| crystal | space group | functional | result | measured |
|---|---|---|---|---|
| tin monoxide (SnO) | Pnma | DFT-HSE06 | calculated E_g 2.19 eV | SnO (P4/nmm): band gap 0.7 eV |
| CsCuS3Sn | P222_1 | r²SCAN+rVV10 | crystal density 4.57 g/cc; decomposition energy (negative if stable) 54 meV/atom; atomisation energy per atom 3.67 eV atom⁻¹ | - |